Simulation summary

DFT (r2SCAN) predicts that CoMn₂ (C2/m) has a calculated electronic band gap of 0.00 eV.